Computed values

Calculations on orthorhombic LiMn<sub>2</sub>N<sub>3</sub> in Cmc2<sub>1</sub> with r²SCAN yield a magnetic moment per formula unit of 0.00 μB.
Calculations on Nb2Mn3Fe in P63/mmc with r²SCAN yield a total magnetic moment of 0.00 μB per formula unit.
With r²SCAN, we obtain for monoclinic Fe<sub>3</sub>Ir<sub>2</sub> in C2/m a magnetic moment of 0.00 μB per formula unit.
Calculations on triclinic Cu<sub>2</sub>MgO<sub>4</sub> in P-1 with r2SCAN+rVV10 yield a magnetic moment of 0.00 μB per formula unit.
With GGA-PBE, we obtain for tetragonal Ba<sub>2</sub>Co<sub>2</sub>OS<sub>2</sub>F<sub>2</sub> in I4/mmm (remark: another spin order may be lower) a net magnetic moment of 5.5 μB per formula unit.
With r²SCAN, we obtain for trigonal Y<sub>2</sub>GaSiI<sub>2</sub> in P3m1 a total magnetic moment of 0.00 μB per formula unit.
With r²SCAN, we obtain for Ca2Au14In5 in R3 a M<sub>tot</sub> of 0.00 μB per formula unit.
Calculations on Ca2MnV2O8 in C2/m with HSE06 (remark: another spin order may be lower) yield a magnetic moment per formula unit of 5.00 μB.
Calculations on triclinic Ni<sub>6</sub>O<sub>7</sub> in P-1 with r2SCAN+U yield a net magnetic moment of 0.00 μB per formula unit.
Calculations on cubic MnSc<sub>2</sub>S<sub>4</sub> in Fd-3m with r²SCAN yield a total magnetic moment of 0.00 μB per formula unit.
Calculations on monoclinic Ba<sub>3</sub>Mn<sub>2</sub>RuO<sub>9</sub> in Cm with r2SCAN+U yield a total spin moment per formula unit of 0.00 μB.
Calculations on tetragonal Ti<sub>2</sub>Ir<sub>2</sub>Co<sub>2</sub>MgGa in P-4m2 with GGA-PBEsol (remark: another spin order may be lower) yield a magnetic moment of 1.00 μB/formula unit.
With r2SCAN+U+rVV10, we obtain for rhombohedral MnInGaO<sub>4</sub> in R3m a magnetic moment per formula unit of 0.00 μB.
Calculations on InCr5S8 in Cm with r²SCAN yield a total spin moment of 0.00 μB/formula unit.
Calculations on hexagonal NbReS<sub>4</sub> in P-6m2 with vdW-DF-cx yield a total spin moment of 0.10 μB/formula unit.
Calculations on orthorhombic MnCoPtAu in Pmmm with GGA-PBEsol (remark: not the ground state; doubtful: the run may have ended in a false, metastable or unconverged electronic or spin state) yield a total magnetic moment of 1.45 μB per formula unit.
Calculations on cubic Co<sub>2</sub>Al<sub>3</sub>Sn in Fd-3m with GGA-PBE yield a net moment per formula unit of 0.00 μB.
Calculations on tetragonal LuTiAl<sub>2</sub>O<sub>6</sub> in P4/mmm with r2SCAN+rVV10 (remark: another spin order may be lower) yield a total spin moment per formula unit of 1.0 μB.
With r²SCAN, we obtain for monoclinic GeAs<sub>2</sub>Te<sub>2</sub> in P2<sub>1</sub>/m a total spin moment per formula unit of 0.00 μB.
Calculations on ilmenite NiTiO<sub>3</sub> with MS2 (remark: in its own antiferromagnetic order) yield a magnetic moment of 0.00 μB per formula unit.
With r²SCAN, we obtain for Cu4GeSiO8 in I-4 (remark: another spin order may be lower) a total spin moment of 4.00 μB/formula unit.
With r²SCAN, we obtain for monoclinic RhPtBi<sub>3</sub>Sb in Cm a total magnetization per formula unit of 0.00 μB.
With r2SCAN+rVV10, we obtain for monoclinic ScAs<sub>3</sub>S<sub>6</sub> in P2<sub>1</sub>/m a net magnetic moment of 0.00 μB/formula unit.
Calculations on monoclinic Ag<sub>3</sub>Cu<sub>4</sub>O<sub>8</sub> in C2/m with r²SCAN yield a net moment of 0.00 μB/formula unit.
Calculations on orthorhombic CoPt<sub>6</sub>Fe<sub>5</sub> in Cmmm with OFR2 (remark: another spin order may be lower) yield a M<sub>tot</sub> of 18.97 μB per formula unit.
Calculations on monoclinic LiSn in P2/m with GGA-PBE yield a magnetic moment of 0.00 μB/formula unit.
Calculations on trigonal CaMn<sub>2</sub>P<sub>2</sub> in P-3m1 with HSE06+D3 yield a total spin moment per formula unit of 0.00 μB.
Calculations on rhombohedral SrHfP<sub>2</sub> in R-3m with HSE06+D3 yield a magnetic moment of 0.00 μB per formula unit.
Calculations on monoclinic Sc<sub>2</sub>Se<sub>3</sub> in C2/m with HSE06+D3 yield a total magnetic moment of 0.00 μB per formula unit.
Calculations on orthorhombic CoAg<sub>5</sub> in Cmmm with LDA (remark: not the ground state) yield a total spin moment of 1.45 μB/formula unit.
With r²SCAN, we obtain for orthorhombic ReIr in Pmma a total spin moment of 0.00 μB per formula unit.
With GGA-PBE, we obtain for B2Rh3Tb in P6/mmm (remark: 4f moments left out) a total magnetic moment of 0.00 μB per formula unit.